Computed values

- YbMnSi2O7 (C2): r2SCAN+U spin polarisation of current 95 %
- Ni6InSn intermetallic (P-6m2, No. 187): r²SCAN volume 12.6 Å³ per atom
- BaCuAs2O7 (P21/c): r2SCAN+U volume 14.6 Å³ per atom
- Ba2Au4Sn3Sb (C222), Li substituting for Au (site 1 of 3), 1 in 12: GAM (remark: doubtful: it includes the strain energy of another functional's geometry) substitution energy 0.25 eV
- Ca3Pd3Ga8 intermetallic (C2/m, No. 12): r²SCAN states at the Fermi level 0.29 per eV per atom
- baddeleyite-type HfO2, C replacing O next to a Cu interstitial (C_O–Cu_i): PBE0 (remark: the host may rearrange around C_O–Cu_i(-3); a level of C_O–Cu_i may be missing) transition level above valence band (-1/-3) 5.86 eV
- PdCu6Ge2 (palladium copper germanide) (Immm, No. 71): r²SCAN absorption of a small sphere in water (400 to 700 nm) 20 μm²/μm³, absorption of a small sphere in water (700 to 1350 nm) 3.4 μm²/μm³
- CsMg4SbAs2 (P4/mmm): HSE06 theoretical least direct gap 1.53 eV, theoretical band gap with spin-orbit coupling 1.43 eV, theoretical least direct gap with spin-orbit coupling 1.43 eV